First-principles data

r²SCAN gives ilmenite-type MgGeO₃ a strongest Raman line of 714 cm-1, a strongest Raman line percent of area of 77, a strongest Raman line efficiency of 100 ×10⁻⁹ per cm per sr, a total Raman efficiency of 130 ×10⁻⁹ per cm per sr and a mean electronic permittivity of 3.38. r²SCAN predicts that InAlN2 (Pmc21) has a strongest Raman line of 634 cm-1, a strongest Raman line percent of area of 35, a strongest Raman line efficiency of 250 ×10⁻⁹ per cm per sr, a total Raman efficiency of 700 ×10⁻⁹ per cm per sr and a mean electronic permittivity of 5.50. r2SCAN+rVV10 and r2SCAN predicts that ottemannite Sn₂S₃ has a strongest Raman line of 307 cm-1, a strongest Raman line percent of area of 40, a strongest Raman line efficiency of 12000 ×10⁻⁹ per cm per sr, a total Raman efficiency of 31000 ×10⁻⁹ per cm per sr and a mean electronic permittivity of 8.61. r²SCAN gives monoclinic BaTh(PO₄)₂ (C2/c, No. 15) a strongest Raman line of 951 cm-1, a strongest Raman line percent of area of 25, a strongest Raman line efficiency of 51 ×10⁻⁹ per cm per sr, a total Raman efficiency of 200 ×10⁻⁹ per cm per sr and a mean electronic permittivity of 3.15. r²SCAN predicts that tetragonal Ba₂Cu₂SeSF₂ (P4mm, No. 99) has a strongest Raman line of 97 cm-1, a strongest Raman line percent of area of 50, a strongest Raman line efficiency of 660 ×10⁻⁹ per cm per sr, a total Raman efficiency of 1300 ×10⁻⁹ per cm per sr and a mean electronic permittivity of 5.25. r²SCAN gives monoclinic MgBe₂Se₃ (Cc, No. 9) a strongest Raman line of 181 cm-1, a strongest Raman line percent of area of 25, a strongest Raman line efficiency of 70 ×10⁻⁹ per cm per sr, a total Raman efficiency of 280 ×10⁻⁹ per cm per sr and a mean electronic permittivity of 5.15. r2SCAN+rVV10 and r2SCAN predicts that tetragonal AgGaSnSe₄ (I4̄, No. 82) has a strongest Raman line of 174 cm-1, a strongest Raman line percent of area of 50, a strongest Raman line efficiency of 9700 ×10⁻⁹ per cm per sr, a total Raman efficiency of 19000 ×10⁻⁹ per cm per sr and a mean electronic permittivity of 7.60. r²SCAN gives beta-HfB₂O₅ a strongest Raman line of 922 cm-1, a strongest Raman line percent of area of 7, a strongest Raman line efficiency of 11 ×10⁻⁹ per cm per sr, a total Raman efficiency of 160 ×10⁻⁹ per cm per sr and a mean electronic permittivity of 3.78. r2SCAN+rVV10 and r2SCAN gives Cs3BiO3 (P213) a strongest Raman line of 512 cm-1, a strongest Raman line percent of area of 32, a strongest Raman line efficiency of 200 ×10⁻⁹ per cm per sr, a total Raman efficiency of 620 ×10⁻⁹ per cm per sr and a mean electronic permittivity of 3.38. r²SCAN gives rhombohedral BaSrO₂ (R3̄m, No. 166) a strongest Raman line of 411 cm-1, a strongest Raman line percent of area of 58, a strongest Raman line efficiency of 22 ×10⁻⁹ per cm per sr, a total Raman efficiency of 38 ×10⁻⁹ per cm per sr and a mean electronic permittivity of 3.74. r²SCAN predicts that β-Zn2V2O7 (C2/m) has a strongest Raman line of 893 cm-1, a strongest Raman line percent of area of 41, a strongest Raman line efficiency of 1600 ×10⁻⁹ per cm per sr, a total Raman efficiency of 3900 ×10⁻⁹ per cm per sr and a mean electronic permittivity of 4.85. r²SCAN predicts that NaAlO2 (P41212) has a strongest Raman line of 439 cm-1, a strongest Raman line percent of area of 50, a strongest Raman line efficiency of 18 ×10⁻⁹ per cm per sr, a total Raman efficiency of 36 ×10⁻⁹ per cm per sr and a mean electronic permittivity of 2.48. r²SCAN predicts that PdF4 (Fdd2) has a strongest Raman line of 536 cm-1, a strongest Raman line percent of area of 32, a strongest Raman line efficiency of 2500 ×10⁻⁹ per cm per sr, a total Raman efficiency of 7900 ×10⁻⁹ per cm per sr and a mean electronic permittivity of 4.04. r²SCAN predicts that rhombohedral ZnSe (R3m, No. 160) has a strongest Raman line of 202 cm-1, a strongest Raman line percent of area of 31, a strongest Raman line efficiency of 8.4 ×10⁻⁹ per cm per sr, a total Raman efficiency of 27 ×10⁻⁹ per cm per sr and a mean electronic permittivity of 6.34. In experiments on ZnSe (cubic, F-43m), the electronic permittivity is 5.9.